First-principles data

1. Sr-Mg-Sn compound Sr3MgSn3 (C2/m): r2SCAN PDOS(EF) of strontium 4d orbitals per eV per atom of Sr 0.26, PDOS(EF) of tin 5s orbitals per eV per atom of Sn 0.021, PDOS(EF) of tin 5p orbitals per eV per atom of Sn 0.16
2. FrCuNiF6 (francium copper nickel fluoride) (Imma): r2SCAN+U PDOS(EF) of copper 3d orbitals per eV per atom of Cu 0.36, PDOS(EF) of nickel 3d orbitals per eV per atom of Ni 0.088, PDOS(EF) of fluorine 2p orbitals per eV per atom of F 0.042
3. La3Co4Ge4 (I-43m): r2SCAN PDOS(EF) of lanthanum 5d orbitals per eV per atom of La 0.43, PDOS(EF) of lanthanum 4f orbitals per eV per atom of La 0.071, PDOS(EF) of cobalt 3d orbitals per eV per atom of Co 0.54, PDOS(EF) of germanium 4s orbitals per eV per atom of Ge 0.015, PDOS(EF) of germanium 4p orbitals per eV per atom of Ge 0.20
4. Y3Ru2Ge3 (Cmcm): r2SCAN PDOS(EF) of yttrium 4d orbitals per eV per atom of Y 0.41, PDOS(EF) of ruthenium 4d orbitals per eV per atom of Ru 0.51, PDOS(EF) of germanium 4s orbitals per eV per atom of Ge 0.019, PDOS(EF) of germanium 4p orbitals per eV per atom of Ge 0.18
5. Rh3Si4 (Pnma): r2SCAN PDOS(EF) of rhodium 4d orbitals per eV per atom of Rh 0.12, PDOS(EF) of silicon 3p orbitals per eV per atom of Si 0.092
6. CuNiFeTe3 (copper nickel iron telluride) (P2_1/m): r2SCAN+rVV10 PDOS(EF) of copper 3d orbitals per eV per atom of Cu 0.17, PDOS(EF) of nickel 3d orbitals per eV per atom of Ni 0.52, PDOS(EF) of iron 3d orbitals per eV per atom of Fe 0.61, PDOS(EF) of tellurium 5s orbitals per eV per atom of Te 0.009, PDOS(EF) of tellurium 5p orbitals per eV per atom of Te 0.48
7. Hf-Rh-Cu-Al compound Hf3Rh2CuAl3 (P-62m): r2SCAN PDOS(EF) of hafnium 5d orbitals per eV per atom of Hf 0.31, PDOS(EF) of rhodium 4d orbitals per eV per atom of Rh 0.28, PDOS(EF) of copper 3d orbitals per eV per atom of Cu 0.045, PDOS(EF) of aluminum 3p orbitals per eV per atom of Al 0.12
8. Sc4AsP2 (Cmcm): r2SCAN PDOS(EF) of scandium 3d orbitals per eV per atom of Sc 0.71, PDOS(EF) of arsenic 4s orbitals per eV per atom of As 0.003, PDOS(EF) of arsenic 4p orbitals per eV per atom of As 0.043, PDOS(EF) of phosphorus 3p orbitals per eV per atom of P 0.043
9. Y-Hf-Pd compound Y4HfPd15 (P4/mmm): r2SCAN PDOS(EF) of yttrium 4d orbitals per eV per atom of Y 0.34, PDOS(EF) of hafnium 5d orbitals per eV per atom of Hf 0.38, PDOS(EF) of palladium 4d orbitals per eV per atom of Pd 0.096
10. Zr3TaSe8 (zirconium tantalum selenide) (R-3m): r2SCAN+rVV10 PDOS(EF) of zirconium 4d orbitals per eV per atom of Zr 0.54, PDOS(EF) of tantalum 5d orbitals per eV per atom of Ta 1.39, PDOS(EF) of selenium 4p orbitals per eV per atom of Se 0.11
11. Na5CeO5 (sodium cerium oxide) (C2/m): r2SCAN PDOS(EF) of cerium 5d orbitals per eV per atom of Ce 0.008, PDOS(EF) of cerium 4f orbitals per eV per atom of Ce 0.63, PDOS(EF) of oxygen 2p orbitals per eV per atom of O 0.90
12. Co-Ni-Zn compound CoNi5Zn4 (P4/mmm): r2SCAN PDOS(EF) of cobalt 3d orbitals per eV per atom of Co 0.84, PDOS(EF) of nickel 3d orbitals per eV per atom of Ni 0.46, PDOS(EF) of zinc 3d orbitals per eV per atom of Zn 0.010
13. ZnGe2As3 (Cc): r2SCAN PDOS(EF) of zinc 3d orbitals per eV per atom of Zn 0.007, PDOS(EF) of germanium 4s orbitals per eV per atom of Ge 0.18, PDOS(EF) of germanium 4p orbitals per eV per atom of Ge 0.23, PDOS(EF) of arsenic 4s orbitals per eV per atom of As 0.055, PDOS(EF) of arsenic 4p orbitals per eV per atom of As 0.28
14. Li-Mg-Pd-Sn compound LiMgPdSn (F-43m): r2SCAN PDOS(EF) of palladium 4d orbitals per eV per atom of Pd 0.18, PDOS(EF) of tin 5s orbitals per eV per atom of Sn 0.038, PDOS(EF) of tin 5p orbitals per eV per atom of Sn 0.61
15. LuScO2 (lutetium scandium oxide) (R-3m): r2SCAN PDOS(EF) of lutetium 5d orbitals per eV per atom of Lu 0.083, PDOS(EF) of lutetium 4f orbitals per eV per atom of Lu 0.001, PDOS(EF) of scandium 3d orbitals per eV per atom of Sc 0.52, PDOS(EF) of oxygen 2p orbitals per eV per atom of O 0.014
16. Sr4GeBi (C2/c): r2SCAN PDOS(EF) of strontium 4d orbitals per eV per atom of Sr 0.21, PDOS(EF) of germanium 4s orbitals per eV per atom of Ge 0.007, PDOS(EF) of germanium 4p orbitals per eV per atom of Ge 0.19, PDOS(EF) of bismuth 6s orbitals per eV per atom of Bi 0.007, PDOS(EF) of bismuth 6p orbitals per eV per atom of Bi 0.078
17. Y6Ge2AsSe3 (C2/m): r2SCAN+rVV10 PDOS(EF) of yttrium 4d orbitals per eV per atom of Y 0.27, PDOS(EF) of germanium 4s orbitals per eV per atom of Ge 0.001, PDOS(EF) of germanium 4p orbitals per eV per atom of Ge 0.089, PDOS(EF) of arsenic 4s orbitals per eV per atom of As 0.001, PDOS(EF) of arsenic 4p orbitals per eV per atom of As 0.048, PDOS(EF) of selenium 4p orbitals per eV per atom of Se 0.040
18. Sc2ZrN2 (scandium zirconium nitride) (R-3m): r2SCAN PDOS(EF) of scandium 3d orbitals per eV per atom of Sc 0.34, PDOS(EF) of zirconium 4d orbitals per eV per atom of Zr 0.33, PDOS(EF) of nitrogen 2p orbitals per eV per atom of N 0.041
19. Cu-Au-Al compound Cu2Au8Al3 (Cmmm): r2SCAN PDOS(EF) of copper 3d orbitals per eV per atom of Cu 0.11, PDOS(EF) of gold 5d orbitals per eV per atom of Au 0.088, PDOS(EF) of aluminum 3p orbitals per eV per atom of Al 0.32
20. Fe3Rh12Al (P4/mmm): r2SCAN PDOS(EF) of iron 3d orbitals per eV per atom of Fe 0.53, PDOS(EF) of rhodium 4d orbitals per eV per atom of Rh 0.87, PDOS(EF) of aluminum 3p orbitals per eV per atom of Al 0.15
21. NaGa4 (I4/mmm): r2SCAN PDOS(EF) of gallium 4s orbitals per eV per atom of Ga 0.039, PDOS(EF) of gallium 4p orbitals per eV per atom of Ga 0.18
22. Ti-Pt-Zn compound TiPt8Zn2 (C2/m): r2SCAN PDOS(EF) of titanium 3d orbitals per eV per atom of Ti 1.05, PDOS(EF) of platinum 5d orbitals per eV per atom of Pt 0.90, PDOS(EF) of zinc 3d orbitals per eV per atom of Zn 0.016
23. Au-Ga-Bi compound Au3Ga2Bi2 (C2/m): r2SCAN PDOS(EF) of gold 5d orbitals per eV per atom of Au 0.063, PDOS(EF) of gallium 4s orbitals per eV per atom of Ga 0.069, PDOS(EF) of gallium 4p orbitals per eV per atom of Ga 0.22, PDOS(EF) of bismuth 6s orbitals per eV per atom of Bi 0.017, PDOS(EF) of bismuth 6p orbitals per eV per atom of Bi 0.37
24. Cs2Tl2Sb (C2/c): r2SCAN+rVV10 PDOS(EF) of thallium 6s orbitals per eV per atom of Tl 0.007, PDOS(EF) of thallium 6p orbitals per eV per atom of Tl 0.11, PDOS(EF) of antimony 5s orbitals per eV per atom of Sb 0.003, PDOS(EF) of antimony 5p orbitals per eV per atom of Sb 0.047